BEEF-vdW run on monoclinic HKSe (space group No. 11), at the lattice parameters of RbHSe finished: elastic Debye temperature = 143.8 K
MACE-MPA-0 (machine-learned potential) run on Gd3HfO (space group P-4m2) finished: elastic Debye temperature = 244.4 K
PBEsol run on tetragonal KLi2NaTe2 (space group No. 99) finished: elastic Debye temperature = 208.2 K
PBEsol run on orthorhombic Al9NbTi2 (space group No. 71) finished: elastic Debye temperature = 663.8 K
GFN1-xTB (tight binding) run on orthorhombic AlGa3P3Sb (space group No. 38) finished: elastic Debye temperature = 334.1 K
PBEsol run on Y3Ag8 (space group C2/m) finished: elastic Debye temperature = 204.1 K
PBEsol run on orthorhombic MoSi6Ti2 (space group No. 21) finished: elastic Debye temperature = 745.8 K
PBEsol run on tetragonal Be2CuScTe4 (space group No. 121), at the lattice parameters of Be2CuGaTe4 finished: elastic Debye temperature = 155.4 K